Cs2ZnF4 (I4/mmm, no. 139); r2SCAN+rVV10; volume: 18 Å³/atom